First-principles data

At the r2SCAN+rVV10 level, C18H18Cu3N18Na2O6 in P-1 shows a Vzz(Na) of -1.25 ×10²¹ V/m², an EFG asymmetry parameter η at the Na site of 0.54, a size of the Na NMR quadrupolar coupling CQ of 3.15 MHz and a highest Na NQR frequency of 1.65 MHz.
According to DFT (r2SCAN), Ba3EuNb2O9 in P-3m1 has a Vzz(Nb) of 1.37 ×10²¹ V/m², an EFG asymmetry parameter η at the Nb site of 0.00, a size of the Nb NMR quadrupolar coupling CQ of 10.6 MHz and a highest Nb NQR frequency of 1.77 MHz.
According to DFT (r2SCAN), ThNi2Si2 in I4/mmm has a Vzz(Th) of -2.48 ×10²¹ V/m², an EFG asymmetry parameter η at the Th site of 0.00, a size of the Th NMR quadrupolar coupling CQ of 186 MHz, a highest Th NQR frequency of 55.9 MHz, a Vzz(Ni) of 0.16 ×10²¹ V/m² and an EFG asymmetry parameter η at the Ni site of 0.00.
According to DFT (r2SCAN), La2NiPd3Ga4 in P-4m2 has a Vzz(La) of -2.00 ×10²¹ V/m², an EFG asymmetry parameter η at the La site of 0.96, a size of the La NMR quadrupolar coupling CQ of 9.98 MHz, a highest La NQR frequency of 1.93 MHz, a Vzz(Ni) of 1.85 ×10²¹ V/m² and an EFG asymmetry parameter η at the Ni site of 0.00.
According to DFT (r2SCAN), RhPt2Cu in Cmmm has a Vzz(Rh) of 4.31 ×10²¹ V/m², an EFG asymmetry parameter η at the Rh site of 0.42, a Vzz(Cu) of -1.12 ×10²¹ V/m², an EFG asymmetry parameter η at the Cu site of 0.17, a size of the Cu NMR quadrupolar coupling CQ of 5.93 MHz and a highest Cu NQR frequency of 2.98 MHz.
At the DFT (r2SCAN) level, CsNi(CN)2Cl in I4/mmm shows a Vzz(N) of -5.77 ×10²¹ V/m², an EFG asymmetry parameter η at the N site of 0.18, a size of the N NMR quadrupolar coupling CQ of 2.85 MHz, a highest N NQR frequency of 2.27 MHz, a Vzz(Cl) of 8.83 ×10²¹ V/m² and an EFG asymmetry parameter η at the Cl site of 0.00.
At the DFT (r2SCAN) level, YCuGa in P-6m2 shows a Vzz(Ga) of 11.0 ×10²¹ V/m², an EFG asymmetry parameter η at the Ga site of 0.00, a size of the Ga NMR quadrupolar coupling CQ of 45.5 MHz and a highest Ga NQR frequency of 22.7 MHz.
At the r2SCAN+U level, olivine FePO4 in Pnma shows a Vzz(Fe) of -7.18 ×10²¹ V/m², an EFG asymmetry parameter η at the Fe site of 0.74, a Vzz(P) of 2.12 ×10²¹ V/m² and an EFG asymmetry parameter η at the P site of 0.85.
At the DFT (r2SCAN) level, LaZr3 in P4/mmm shows a Vzz(La) of -18.0 ×10²¹ V/m², an EFG asymmetry parameter η at the La site of 0.00, a size of the La NMR quadrupolar coupling CQ of 89.9 MHz and a highest La NQR frequency of 19.3 MHz.
At the DFT (r2SCAN) level, Ni4Rh4Zn in I4/mmm shows a Vzz(Zn) of -2.11 ×10²¹ V/m², an EFG asymmetry parameter η at the Zn site of 0.00, a size of the Zn NMR quadrupolar coupling CQ of 6.23 MHz and a highest Zn NQR frequency of 1.87 MHz.
At the DFT (r2SCAN) level, Gd2SiO4(CO3) in P-1 shows a Vzz(Si) of 1.80 ×10²¹ V/m², an EFG asymmetry parameter η at the Si site of 0.44, a Vzz(C) of 3.07 ×10²¹ V/m² and an EFG asymmetry parameter η at the C site of 0.09.
At the DFT (r2SCAN) level, BaH2Te2O8 in P21/c shows a Vzz(Ba) of -9.27 ×10²¹ V/m², an EFG asymmetry parameter η at the Ba site of 0.32, a size of the Ba NMR quadrupolar coupling CQ of 52.9 MHz and a highest Ba NQR frequency of 26.9 MHz.
At the DFT (r2SCAN) level, CaYPd2Ga2 in P-3m1 shows a Vzz(Pd) of 9.85 ×10²¹ V/m², an EFG asymmetry parameter η at the Pd site of 0.00, a size of the Pd NMR quadrupolar coupling CQ of 157 MHz, a highest Pd NQR frequency of 47.1 MHz, a Vzz(Ga) of 14.3 ×10²¹ V/m² and an EFG asymmetry parameter η at the Ga site of 0.00.
According to r2SCAN+rVV10, MgGe2Br6 in C2/m has a Vzz(Mg) of -0.42 ×10²¹ V/m², an EFG asymmetry parameter η at the Mg site of 0.61, a size of the Mg NMR quadrupolar coupling CQ of 2.03 MHz, a highest Mg NQR frequency of 0.574 MHz, a Vzz(Ge) of 0.68 ×10²¹ V/m² and an EFG asymmetry parameter η at the Ge site of 0.38.
At the DFT (r2SCAN) level, Li2CeP2 in P-3m1 shows a Vzz(Li) of -0.005 ×10²¹ V/m², an EFG asymmetry parameter η at the Li site of 0.00, a size of the Li NMR quadrupolar coupling CQ of 0.0053 MHz, a highest Li NQR frequency of 0.0026 MHz, a Vzz(Ce) of 6.21 ×10²¹ V/m² and an EFG asymmetry parameter η at the Ce site of 0.00.
According to DFT (r2SCAN), HfAgZn11 in C2/m has a Vzz(Hf) of -1.89 ×10²¹ V/m², an EFG asymmetry parameter η at the Hf site of 0.01, a size of the Hf NMR quadrupolar coupling CQ of 154 MHz, a highest Hf NQR frequency of 33.0 MHz, a Vzz(Ag) of 3.65 ×10²¹ V/m² and an EFG asymmetry parameter η at the Ag site of 0.63.
According to r2SCAN+rVV10, defect chalcopyrite CdIn2Te4 in I-4 has a Vzz(Cd) of -0.58 ×10²¹ V/m², an EFG asymmetry parameter η at the Cd site of 0.00, a Vzz(Te) of -24.3 ×10²¹ V/m² and an EFG asymmetry parameter η at the Te site of 0.59.
At the DFT (r2SCAN) level, Ca3In2 in P42/mnm shows a Vzz(In) of 7.24 ×10²¹ V/m², an EFG asymmetry parameter η at the In site of 0.23, a size of the In NMR quadrupolar coupling CQ of 135 MHz and a highest In NQR frequency of 22.4 MHz.
According to DFT (r2SCAN), Zn2In2Sn in P4/mbm has a Vzz(Zn) of -2.19 ×10²¹ V/m², an EFG asymmetry parameter η at the Zn site of 0.24, a size of the Zn NMR quadrupolar coupling CQ of 6.47 MHz, a highest Zn NQR frequency of 1.92 MHz, a Vzz(In) of 5.98 ×10²¹ V/m² and an EFG asymmetry parameter η at the In site of 0.49.
According to r2SCAN+rVV10, BaSrMgSbAs in Cmc21 has a Vzz(Sb) of -8.24 ×10²¹ V/m², an EFG asymmetry parameter η at the Sb site of 0.06, a size of the Sb NMR quadrupolar coupling CQ of 108 MHz, a highest Sb NQR frequency of 32.5 MHz, a Vzz(As) of 8.38 ×10²¹ V/m² and an EFG asymmetry parameter η at the As site of 0.56.
At the DFT (r2SCAN) level, Ba4ZnSi3 in Pmm2 shows a Vzz(Zn) of 10.0 ×10²¹ V/m², an EFG asymmetry parameter η at the Zn site of 0.45, a size of the Zn NMR quadrupolar coupling CQ of 29.5 MHz and a highest Zn NQR frequency of 8.53 MHz.
According to r2SCAN+rVV10, Rb2HfBr2Cl4 in I4/mmm has a Vzz(Cl) of 4.54 ×10²¹ V/m², an EFG asymmetry parameter η at the Cl site of 0.07, a size of the Cl NMR quadrupolar coupling CQ of 8.96 MHz and a highest Cl NQR frequency of 4.48 MHz.
At the DFT (r2SCAN) level, La3CoIn3Sn2 in P-62m shows a Vzz(La) of -3.83 ×10²¹ V/m², an EFG asymmetry parameter η at the La site of 0.48, a size of the La NMR quadrupolar coupling CQ of 19.1 MHz, a highest La NQR frequency of 4.00 MHz, a Vzz(Co) of 7.07 ×10²¹ V/m² and an EFG asymmetry parameter η at the Co site of 0.00.
At the DFT (r2SCAN) level, CaRhIrGa2 in I-4m2 shows a Vzz(Ga) of -2.90 ×10²¹ V/m², an EFG asymmetry parameter η at the Ga site of 0.52, a size of the Ga NMR quadrupolar coupling CQ of 12.0 MHz and a highest Ga NQR frequency of 6.25 MHz.